Calculated properties

ReTcTe4 [P-1] | HSE06 | theoretical smallest direct band-gap energy Eg,dir: 0.85 eV
Sr2ScHO3 [I4mm] | HSE06 | theoretical smallest direct band-gap energy Eg,dir: 5.72 eV
Li2ZnSiO4 [Pc] | r²SCAN | theoretical smallest direct band-gap energy Eg,dir: 4.80 eV
PbHg2Br3Cl3 [R3] | HSE06 | theoretical smallest direct band-gap energy Eg,dir: 2.25 eV